YBO3 [Pnma] by DFT (PBE) => theoretical density 4.48 g cm⁻³, energy above the convex hull of competing phases 70 meV per atom, cohesive energy 7.01 eV per atom
grattarolaite (Fe3O3(PO4)) by r2SCAN meta-GGA => theoretical density 4.07 g cm⁻³, energy above the convex hull of competing phases -1 meV per atom, cohesive energy 5.30 eV per atom; vs observed: density = 4.06 g/cm³ (single crystal, 298 K, X-ray diffraction)
Rb2AgFeCl6 [No. 87] by r2SCAN+rVV10 => theoretical density 3.57 g cm⁻³, energy above the convex hull of competing phases -25 meV per atom, cohesive energy 3.35 eV per atom
CsMnCrS2 [Cccm] by r2SCAN meta-GGA => theoretical density 4.26 g cm⁻³, energy above the convex hull of competing phases 25 meV per atom, cohesive energy 3.77 eV per atom
Rb2AuSn [No. 115] by r2SCAN meta-GGA => theoretical density 5.00 g cm⁻³, energy above the convex hull of competing phases 39 meV per atom, cohesive energy 2.36 eV per atom
CsIr2O6 [No. 227] by DFT (PBE) => theoretical density 7.63 g cm⁻³, energy above the convex hull of competing phases -123 meV per atom, cohesive energy 4.74 eV per atom, density of states at the Fermi level 0.80 per eV per atom
CuGeI3 [Pm] by r2SCAN+rVV10 => theoretical density 5.34 g cm⁻³, cohesive energy 2.73 eV per atom
In4As2Se3 [No. 156] by r2SCAN+rVV10 => theoretical density 5.67 g cm⁻³, energy above the convex hull of competing phases 22 meV per atom, cohesive energy 3.27 eV per atom
ZrVP [No. 62] by r2SCAN meta-GGA => theoretical density 6.27 g cm⁻³, energy above the convex hull of competing phases -120 meV per atom, cohesive energy 5.80 eV per atom, density of states at the Fermi level 0.44 per eV per atom
MgRh7H2 [No. 225] by DFT (PBE) => theoretical density 10.42 g cm⁻³, energy above the convex hull of competing phases -8 meV per atom, cohesive energy 4.74 eV per atom, density of states at the Fermi level 0.79 per eV per atom
Ba2Sc2Ge2O [I4/mmm] by r2SCAN+rVV10 => theoretical density 5.10 g cm⁻³, energy above the convex hull of competing phases -37 meV per atom, cohesive energy 4.99 eV per atom, density of states at the Fermi level 0.01 per eV per atom
SrCu2GeSe4 [Ama2] by r2SCAN+rVV10 => theoretical density 5.34 g cm⁻³, energy above the convex hull of competing phases 13 meV per atom, cohesive energy 3.94 eV per atom; vs observed: density = 5.279 g/cm³ (orthorhombic, single crystal, from X-ray cell)
MoNBr2 [No. 40] by r2SCAN+rVV10 => theoretical density 4.78 g cm⁻³, energy above the convex hull of competing phases 166 meV per atom, cohesive energy 3.91 eV per atom
epsilon-Ag3Sn [No. 59] by r2SCAN meta-GGA => theoretical density 9.76 g cm⁻³, cohesive energy 2.95 eV per atom, density of states at the Fermi level 0.261 per eV per atom; vs observed: density = 9.93 g/cm³ (Cu3Ti type (oP8))
Ba2CaTi3O9 [Pmm2] by DFT-LDA => theoretical density 5.59 g cm⁻³
LiGaI3 [C2/m] by r2SCAN+rVV10 => theoretical density 4.32 g cm⁻³, energy above the convex hull of competing phases -19 meV per atom, cohesive energy 2.68 eV per atom
YAlCrS4 [I-4] by r2SCAN+rVV10 => theoretical density 3.39 g cm⁻³, cohesive energy 4.95 eV per atom
Tm2Ni9Be8 [No. 166] by DFT (PBE) => theoretical density 7.32 g cm⁻³, density of states at the Fermi level 0.42 per eV per atom
YBC3 [Pmc21] by DFT (PBE) => theoretical density 4.54 g cm⁻³, energy above the convex hull of competing phases 283 meV per atom, cohesive energy 6.83 eV per atom, density of states at the Fermi level 0.18 per eV per atom
MgNi3O4 [No. 221] by r2SCAN+U => theoretical density 5.99 g cm⁻³, energy above the convex hull of competing phases -6 meV per atom
SrLaZn2 [No. 225] by r2SCAN meta-GGA => theoretical density 5.38 g cm⁻³, energy above the convex hull of competing phases 55 meV per atom, cohesive energy 2.41 eV per atom, density of states at the Fermi level 0.60 per eV per atom
KNaS2O7 [No. 1] by r2SCAN meta-GGA => theoretical density 2.40 g cm⁻³, energy above the convex hull of competing phases 32 meV per atom, cohesive energy 4.25 eV per atom
SeO2 [No. 40] by r2SCAN+rVV10 => theoretical density 4.41 g cm⁻³, energy above the convex hull of competing phases 7 meV per atom, cohesive energy 3.55 eV per atom; vs observed: SeO2 (selenolite, tetragonal, P42/mbc): density = 4.161 g/cm³ (299 K, X-ray diffraction)
DyGaO3 [Pnma] by HSE06 hybrid DFT => theoretical density 8.52 g cm⁻³, energy above the convex hull of competing phases 40 meV per atom